Computed values

Compound  Symmetry  Theory  Result
Pd2SnBi  Pmmn  DFT-r2SCAN  average Bader volume of Pd 19.7 Å3; average Bader volume of Sn 20.6 Å3; average Bader volume of Bi 25.4 Å3
intermetallic Y<sub>2</sub>Ag<sub>2</sub>Ga<sub>3</sub>  Cmcm  DFT-r2SCAN  average Bader volume of Y 16.8 Å3; average Bader volume of Ag 22.0 Å3; average Bader volume of Ga 21.9 Å3
CaZrFe<sub>2</sub>Si<sub>2</sub>C  Cm  DFT-r2SCAN  average Bader volume of Ca 12.0 Å3; average Bader volume of Zr 14.5 Å3; average Bader volume of Fe 13.2 Å3; average Bader volume of Si 18.7 Å3; average Bader volume of C 13.1 Å3
lanthanum copper titanium selenide (La<sub>2</sub>CuTiSe<sub>5</sub>)  Cmc2<sub>1</sub>  DFT-r2SCAN  average Bader volume of La 21.4 Å3; average Bader volume of Cu 13.6 Å3; average Bader volume of Ti 11.2 Å3; average Bader volume of Se 28.7 Å3
intermetallic CaAuIn<sub>4</sub>  Pmma  DFT-r2SCAN  average Bader volume of Ca 15.6 Å3; average Bader volume of Au 28.1 Å3; average Bader volume of In 26.8 Å3
potassium lutetium silver telluride (KLuAgTe<sub>3</sub>)  P2<sub>1</sub>/m  r²SCAN+rVV10  average Bader volume of K 22.1 Å3; average Bader volume of Ag 21.2 Å3; average Bader volume of Lu 15.5 Å3; average Bader volume of Te 44.4 Å3
Cr<sub>6</sub>CN  P-1  DFT-r2SCAN  average Bader volume of Cr 11.7 Å3; average Bader volume of C 10.3 Å3; average Bader volume of N 9.4 Å3
intermetallic Mn<sub>3</sub>Pt<sub>4</sub>Zn  Pmmm  DFT-r2SCAN  average Bader volume of Mn 10.1 Å3; average Bader volume of Pt 19.0 Å3; average Bader volume of Zn 10.7 Å3
intermetallic CrAl<sub>2</sub>  Pnma  DFT-r2SCAN  average Bader volume of Cr 15.2 Å3; average Bader volume of Al 14.5 Å3
elemental manganese (Mn)  R3c  DFT-r2SCAN  average Bader volume of Mn 14.3 Å3
terbium manganese silicide (TbMnSi)  Pnma  DFT-r2SCAN  average Bader volume of Tb 17.6 Å3; average Bader volume of Mn 15.8 Å3; average Bader volume of Si 24.3 Å3
ruthenium germanide (RuGe<sub>2</sub>)  C2/m  DFT-r2SCAN  average Bader volume of Ru 17.6 Å3; average Bader volume of Ge 15.3 Å3
intermetallic Ba<sub>4</sub>Zn<sub>3</sub>  I4/mmm  r²SCAN+rVV10  average Bader volume of Ba 40.1 Å3; average Bader volume of Zn 36.8 Å3
magnesium indium vanadium oxide (Mg<sub>2</sub>InVO<sub>6</sub>)  R3  DFT-r2SCAN  average Bader volume of Mg 4.6 Å3; average Bader volume of In 11.9 Å3; average Bader volume of V 6.4 Å3; average Bader volume of O 13.1 Å3
TaVIr2Si2  Pm  DFT-r2SCAN  average Bader volume of Ta 13.5 Å3; average Bader volume of V 10.1 Å3; average Bader volume of Ir 23.2 Å3; average Bader volume of Si 14.2 Å3
ordered AuI<sub>0.25</sub>Cl<sub>0.75</sub>  Cmm2  r²SCAN+rVV10  average Bader volume of Au 23.5 Å3; average Bader volume of I 38.1 Å3; average Bader volume of Cl 25.8 Å3